[r²SCAN] Y4C2SbS (space group P-6m2): ρλ along the worst axis = 370 ×10⁻¹⁶ Ω m²
[r2SCAN with HSE06 band edges] Y4GeO8 (space group Pnma), N on O's site, site 4c at 0.4 0.25 0.31: ZPL energy for electron capture by the 0 charge state = 3.44 eV, lattice relaxation energy for electron capture by the 0 charge state = 1.24 eV, average phonon energy ⟨ħω⟩ for electron trapping at a defect of charge 0 = 57 meV, lower limit of the Huang-Rhys parameter for electron capture at q = 0 = 21.8, vertical emission energy for radiative electron capture by the 0 state = 2.21 eV
[r2SCAN shifted to the HSE06 gap] barium copper fluoride (Ba2Cu2F7) (space group P-1, no. 2): n∞ = 2.14, high-frequency relative permittivity = 4.58, index of refraction n for 589 nm light = 1.47, long-wavelength birefringence = 1.301, Δn at 589 nm = 0.403, photon energy at which the direct absorption coefficient reaches 1 μm⁻¹ = 0.72 eV
[r²SCAN] Y2Pt4Ga3 intermetallic (space group Cmce, no. 64): minimum Pt–Ga interatomic distance = 2.52 Å, minimum Y–Pt interatomic distance = 3.01 Å
[r2SCAN+rVV10] cesium cerium plutonium selenide (Cs3Ce2PuSe6) (space group C2/m, no. 12): convex hull distance ΔE_hull = 1 meV atom⁻¹, atomisation energy per atom = 4.54 eV/atom, ρ = 5.60 g/cc
[r2SCAN+SOC] Cu2ZnSnS4 (CZTS) (space group P-42c, no. 112), n-type carriers (remark: The undoped crystal's own electrons and holes change the coefficient by 10 μV/K or more up to 10¹⁸ per cm³ at 600 K and up to 10¹⁹ at 900 K, and the second set's often at heavier doping and lower temperature too. Those values hang on the gap, and on giving electrons and holes the same relaxation time. r2SCAN usually makes a gap too narrow. HSE06 gives these bands a gap of 1.28 eV): highest power factor normalised by the relaxation time at 300 K with a Seebeck coefficient of magnitude no less than 100 microvolts per K = 1.3 ×10¹⁰ W/(m K² s), highest power factor normalised by the relaxation time at 600 K with a Seebeck coefficient of magnitude no less than 100 microvolts per K = 4.2 ×10¹⁰ W/(m K² s)
[r2SCAN+rVV10] C12H7CuN6O2 (space group P21, no. 4): theoretical VBM–CBM gap = 1.46 eV
[r²SCAN] ScAg8Al4 intermetallic (space group I4/mmm, no. 139): B0 = 102 GPa
[HSE06] neodymium bromide (Nd2Br3) (space group C2/m, no. 12) (remark: 4f levels left out): theoretical VBM–CBM gap = 0.90 eV
[r²SCAN] K2Tl(HF2)F4 (space group P-1, no. 2): volume = 14.9 A^3/atom
[r²SCAN] KAuAl2Te3Se (space group I41/acd, no. 142): net spin moment = 0.00 Bohr magnetons per atom
[BEEF-vdW, on RPBE's structures] hexagonal hafnium diboride, (10-11)-oriented surface: BEEF-vdW hydrogen adsorption energy E_ads = -0.87 eV
[LDA] ordered CdS0.25Se0.75 (space group C2/m, no. 12), (010)-oriented surface, slab thickness = 9.8 Å: electron work function = 5.21 eV
[r²SCAN] copper zirconium selenide (Cu4ZrSe4) (space group I-42m, no. 121): NLO coefficient d_powder = 55.1 pm/V, max. d_SHG (all polarizations parallel) = 75.2 pm/V, Miller's delta = 0.124 pm/V
[r2SCAN+DMFT at 600 K with a fixed double counting, paramagnetic] Fe8Ga intermetallic (space group I4/mmm, no. 139): DMFT-calculated electronic gap of the paramagnet = 0.0 eV, largest unscreened (instantaneous) local moment along one axis within DMFT = 2.44 Bohr magnetons, long-time local moment from DMFT = 1.97 Bohr magnetons
[HISS] silver manganese titanium sulfide (AgMnTiS4) (space group Imma, no. 74): net spin moment = 0.00 Bohr magnetons per atom
[r²SCAN] Co2Pd2Pt (space group Immm): abs(CQ) for Pd = 30.0 MHz, highest pure quadrupole resonance frequency of palladium = 8.44 MHz
[r2SCAN+rVV10] amorphous Hf88Si12 oxide (remark: a learned potential made the glass; this method failed its lab check; its conductivities tend to be low): Allen–Feldman κ at 600 K = 0.953 W/(m·K)
[HSE06] zinc-blende GaAs (space group F-43m), O on As's site next to Sn on Ga's site (remark: the host may rearrange around O_As(-1)): binding energy (O_{As}⁻ + Sn_{Ga}⁺ -> (O_{As}-Sn_{Ga})⁰, positive = bound) = 1.17 eV
[r²SCAN] calcium nickel germanide (Ca3Ni4Ge4) (space group Immm, no. 71), (105)-oriented surface, non-spin-polarized: γ_surf = 1.07 J m⁻²
[r²SCAN] Ba2MnIr3O12 (space group R-3m), (0001) surface, ending in half a plane of Mn over Ba: Mn surface-atom displacement along the outward normal, referenced to the slab center = -0.52 Å
[GGA-PBEsol] RuCoAl2 intermetallic (space group P4mm, no. 99), point defect Au_{Co} (site 3 of 3), substituted fraction x = 1/12: DOS near EF (about ±0.4 eV) = 0.579 states/eV per atom
[HLE16] AgZrPO5 (space group C2/c, no. 15): theoretical direct band gap = 3.909 eV
[r2SCAN with HSE06 band edges] Li2B6O9F2 (space group Cc, no. 9), point defect O_{i}, at the defect's most favorable μ limit: formation energy E_f of the defect with charge +1 for a Fermi level at the top of the valence band = 1.54 eV, formation energy E_f of the defect with charge 0 for a Fermi level at the top of the valence band = 3.13 eV, formation energy E_f of the defect with charge -1 for a Fermi level at the top of the valence band = 6.10 eV